Within DD-RSH-CAM, substitutional B on the O site in zircon-type hafnium(IV) silicate (remark: further charges may be stable) is found to have an ε(+/3+) − E_v of 4.93 eV, an E_c − ε(+/3+) of 3.99 eV, an ε(0/+) − E_v of 5.65 eV, an E_c − ε(0/+) of 3.27 eV, an ε(−/0) − E_v of 5.68 eV and an E_c − ε(−/0) of 3.24 eV.
Within r2SCAN with HSE06 band edges, an O interstitial in calcio-olivine (calcium orthosilicate) is found to have an ε(0/+) − E_v of 0.98 eV, an E_c − ε(0/+) of 4.95 eV, an ε(−/0) − E_v of 2.60 eV, an E_c − ε(−/0) of 3.33 eV, an ε(2−/−) − E_v of 3.36 eV and an E_c − ε(2−/−) of 2.57 eV.
Within HSE06, substitutional F on the O site in La₆MoO₁₂ (R3̄) (site 18f at 0.04 0.18 0.89) (remark: further charges may be stable) is found to have an ε(0/+) − E_v of 2.90 eV and an E_c − ε(0/+) of 0.82 eV.
Substitutional Pb on the Hf site in ferroelectric orthorhombic hafnium dioxide was studied in DD-RSH-CAM, where its ε(2−/0) − E_v equals 3.68 eV and its E_c − ε(2−/0) equals 3.50 eV.
A S vacancy in DyPS₄ (I4₁/acd) (site 32g at 0.09 0.11 0.0) was studied in r2SCAN with HSE06 band edges (remark: further charges may be stable; 4f levels left out), where its ε(+/2+) − E_v equals 0.73 eV, its E_c − ε(+/2+) equals 2.48 eV, its ε(0/+) − E_v equals 1.06 eV and its E_c − ε(0/+) equals 2.15 eV.
Substitutional F on the O site in BaSnSi₃O₉ (P6̄c2) (site 12l at 0.09 0.41 0.11) was studied in r2SCAN with HSE06 band edges, where its ε(−/+) − E_v equals 4.56 eV and its E_c − ε(−/+) equals 1.24 eV.
Within DD-RSH-CAM, substitutional Te on the Sb site in Ca₅Al₂Sb₆ (Pbam) (site 4h at 0.16 0.09 0.5) (remark: further charges may be stable) is found to have an ε(0/+) − E_v of 0.60 eV and an E_c − ε(0/+) of 0.02 eV.
Substitutional Nb on the Ti site in Li₃TlTiS₄ (P4̄3m) was studied in HSE06, where its ε(0/+) − E_v equals 2.64 eV, its E_c − ε(0/+) equals 0.96 eV, its ε(−/0) − E_v equals 3.49 eV and its E_c − ε(−/0) equals 0.11 eV.
Within r2SCAN with HSE06 band edges, Mg on Cu's site in Cu2HgSiS4 (Pmn21) (remark: further charges may be stable) is found to have an ε(0/+) − E_v of 1.62 eV and an E_c − ε(0/+) of 0.02 eV.
Within HSE06, Si on In's site next to a vacancy of In in bixbyite In2O3 (Ia-3) (remark: the host may rearrange around Si_In–v_In(+3); the host may rearrange around Si_In–v_In(+2)) is found to have an ε(2+/3+) − E_v of 0.32 eV and an E_c − ε(2+/3+) of 2.28 eV.
Within HSE06, substitutional F on the O site in yttrium metaborate (YB₃O₆) (Ibam) (site 8j at 0.07 0.16 0) is found to have an ε(−/+) − E_v of 4.65 eV and an E_c − ε(−/+) of 2.27 eV.
Within r2SCAN, the C–C complex (C_N–C_N) in aluminium nitride (AlN) (remark: C_N–C_N(+4) may not be converged; C_N–C_N(+3) may not be converged) is found to have an ε(3+/4+) − E_v of 0.27 eV.
Within HSE06, an O vacancy in tribarium phosphate (Ba₃(PO₄)₂) (R3̄m) (site 18h at 0.15 0.85 0.57) (remark: further charges may be stable) is found to have an ε(0/2+) − E_v of 3.12 eV and an E_c − ε(0/2+) of 3.88 eV.
S on the B site in Cu₂B₂SeS₃ (C2) was studied in r2SCAN with HSE06 band edges (remark: further charges may be stable), where its ε(2−/−) − E_v equals 1.76 eV, its E_c − ε(2−/−) equals 0.81 eV, its ε(3−/2−) − E_v equals 2.27 eV and its E_c − ε(3−/2−) equals 0.30 eV.
A S vacancy in olivine-type Mg₂SiS₄ (site 8d at 0.17 0.52 0.25) was studied in HSE06 (remark: further charges may be stable), where its ε(+/2+) − E_v equals 1.43 eV, its E_c − ε(+/2+) equals 2.60 eV, its ε(0/+) − E_v equals 1.67 eV and its E_c − ε(0/+) equals 2.36 eV.
Within r2SCAN, substitutional Cd on the Ga site in non-crystalline Ga₄₀O₆₀ (at.%) (mean over sites) (remark: the same calculation in HSE06 failed its lab check; a learned potential made the glass) is found to have an ε(−/0) − E_v of 0.58 eV.
Within HSE06, substitutional La on the Ba site in BaAgAs (P6₃/mmc) is found to have an ε(0/+) − E_v of 0.69 eV and an E_c − ε(0/+) of 0.00 eV.
Interstitial Sr in Sr2PO3N (Pnma) was studied in r2SCAN with HSE06 band edges (remark: further charges may be stable), where its ε(+/2+) − E_v equals 3.91 eV, its E_c − ε(+/2+) equals 1.34 eV, its ε(0/+) − E_v equals 4.49 eV and its E_c − ε(0/+) equals 0.76 eV.
Within r2SCAN with HSE06 band edges, Sn on Mg's site in MgSn2O3 (Pnma) is found to have an ε(0/2+) − E_v of 0.58 eV, an E_c − ε(0/2+) of 1.05 eV and an ε(2−/0) − E_v of 1.57 eV.
The H interstitial in ferroelectric lithium metatantalate was studied in HSE06, where its ε(−/+) − E_v equals 4.69 eV and its E_c − ε(−/+) equals 0.72 eV.
N on Se's site in CdZn4Te4Se (Imm2) was studied in HSE06, where its ε(−/0) − E_v equals 0.04 eV and its E_c − ε(−/0) equals 1.98 eV.
Substitutional Mn on the Li site in LiGeBO₄ (I4̄) was studied in HSE06, where its ε(+/2+) − E_v equals 1.05 eV, its E_c − ε(+/2+) equals 5.74 eV, its ε(−/+) − E_v equals 5.22 eV and its E_c − ε(−/+) equals 1.56 eV.
Within DD-RSH-CAM, a F interstitial in platinum(IV) fluoride (PtF₄) (Fdd2) is found to have an ε(−/0) − E_v of 3.37 eV and an E_c − ε(−/0) of 2.65 eV.
A F vacancy in Lu(SeO₃)F (P2₁/m) was studied in r2SCAN with HSE06 band edges (remark: further charges may be stable), where its ε(0/+) − E_v equals 4.00 eV and its E_c − ε(0/+) equals 1.42 eV.
Within r2SCAN with HSE06 band edges, substitutional N on the O site in erbium(III) phosphate (ErPO₄) (I4₁/amd) (remark: 4f levels left out) is found to have an ε(0/+) − E_v of 1.43 eV, an E_c − ε(0/+) of 6.65 eV, an ε(−/0) − E_v of 2.89 eV and an E_c − ε(−/0) of 5.20 eV.
Within HSE06, substitutional Al on the Si site in NaCaSiO₃(OH) (P2₁) (remark: further charges may be stable) is found to have an ε(−/0) − E_v of 1.03 eV and an E_c − ε(−/0) of 5.27 eV.
Within HSE06, an O vacancy in Ba₃Si₂B₆O₁₆ (P1̄) (site 2i at 0.37 0.95 0.2) (remark: further charges may be stable) is found to have an ε(0/2+) − E_v of 3.49 eV and an E_c − ε(0/2+) of 3.88 eV.
Within DD-RSH-CAM, a S vacancy in molybdenum sulfoselenide (MoSeS) (P6̄m2) is found to have an ε(−/0) − E_v of 0.59 eV and an E_c − ε(−/0) of 0.42 eV.
Within HSE06, substitutional Nb on the Ti site in Zr₃TiO₈ (I4̄2m) is found to have an ε(0/+) − E_v of 4.04 eV and an E_c − ε(0/+) of 1.09 eV.
Within HSE06, substitutional Ge on the P site in Ag₂Cd₃P₁₀ (R3m) (site 3a at 0 0 0.53) (remark: further charges may be stable) is found to have an ε(−/0) − E_v of 0.49 eV and an E_c − ε(−/0) of 1.03 eV.
Within HSE06, an Al vacancy in chalcopyrite copper aluminum selenide (remark: further charges may be stable) is found to have an ε(2−/−) − E_v of 0.98 eV, an E_c − ε(2−/−) of 1.30 eV, an ε(3−/2−) − E_v of 1.42 eV and an E_c − ε(3−/2−) of 0.86 eV.
Within HSE06, Mg on the Hg site in MgHg₃S₄ (P4̄3m) (remark: further charges may be stable) is found to have an ε(0/2+) − E_v of 0.05 eV and an E_c − ε(0/2+) of 1.32 eV.